DFT results

- Ruddlesden-Popper MnO4Sr2: r²SCAN+U magnetic moment 0.00 μB/formula unit
- cubic AlFeMnTi (F-43m): AM05 magnetic moment 2.03 μB per formula unit
- hexagonal Ba2Ir2KLiO9 (P63/mmc): HSE06 hybrid DFT net magnetic moment 0.00 μB per formula unit
- monoclinic Hf2NiPt (P21/m): r2SCAN meta-GGA total spin moment 0.00 μB per formula unit
- monoclinic HMnN3Sr3 (P21/m): r2SCAN meta-GGA magnetic moment 0.00 μB per formula unit
- tetragonal Be3PPd4 (P4/mmm): r2SCAN meta-GGA total spin moment 0.00 μB/formula unit
- orthorhombic Na2NpO4 (Pbam): r²SCAN+U magnetic moment per formula unit 0.00 μB
- tetragonal CdCs2O2 (I4/mmm): r²SCAN+rVV10 magnetic moment 0.00 μB per formula unit
- trigonal Cr2InMo4O17 (P-3m1): r2SCAN meta-GGA (remark: another spin order may be lower) net moment per formula unit 3.00 μB
- MgCu4Sn-type LuMgNi4: r2SCAN meta-GGA total spin moment per formula unit 0.00 μB
- skutterudite CeOs4P12: PBE+D3 net moment per formula unit 0.00 μB
- tetragonal Co2O4Si (I-42d): r²SCAN+U total magnetic moment 0.00 μB per formula unit
- Sc2TlN (P63/mmc): r2SCAN meta-GGA net magnetic moment 0.00 μB per formula unit
- orthorhombic Cu2La2Tl (Cmmm): DFT (PBEsol) total spin moment per formula unit 0.00 μB
- hexagonal Ge3N5Y (P-6m2): r2SCAN meta-GGA net magnetic moment 0.00 μB per formula unit
- VHfTaS6 (R3): HSE06+D3(BJ) (remark: another spin order may be lower) magnetic moment 2.00 μB/formula unit
- tetragonal HfO6Pb2Ti (P4mm): HSE06 hybrid DFT magnetic moment 0.00 μB per formula unit
- tetragonal Se4VZr (P4/mmm): r2SCAN meta-GGA (remark: another spin order may be lower) magnetic moment 2.07 μB per formula unit
- cubic CdO4Y2 (Fd-3m): r²SCAN+U total spin moment 0.00 μB per formula unit
- trigonal Cl6Hg4Nb (P-31m): r²SCAN+rVV10 magnetic moment per formula unit 0.00 μB
- GeP2 (Cmc21): r2SCAN meta-GGA magnetic moment 0.00 μB/formula unit
- orthorhombic BO3Sc (Pnma): r2SCAN meta-GGA magnetic moment per formula unit 0.00 μB
- rhombohedral Ba2Sb6Si (R-3m): r2SCAN meta-GGA net moment per formula unit 0.00 μB
- orthorhombic As5LiMgSi3 (Pna21): r2SCAN meta-GGA total spin moment per formula unit 0.00 μB
- tetragonal Ge3V5 (I4/mcm): r2SCAN meta-GGA total magnetic moment per formula unit 0.00 μB
- orthorhombic CaCu2S2 (Pnnm): r²SCAN+rVV10 magnetic moment 0.00 μB per formula unit
- GdZnSn (P63/mmc): r2SCAN meta-GGA magnetic moment 0.00 μB/formula unit
- tetragonal Fe4Ni3 (I4/mmm): GAM total spin moment 13.34 μB per formula unit
- MgCrO2 (P4/mmm): r2SCAN meta-GGA (remark: not the ground state) total magnetic moment per formula unit 4.00 μB
- K2PaIr3O12 (C2): r2SCAN meta-GGA magnetic moment 0.00 μB per formula unit
- tetragonal FeRh4SiZn2 (P4/mmm): r2SCAN meta-GGA magnetic moment 4.6 μB per formula unit
- tetragonal Cl6HgTl2V (I4/m): r²SCAN+U+rVV10 net moment per formula unit 3.0 μB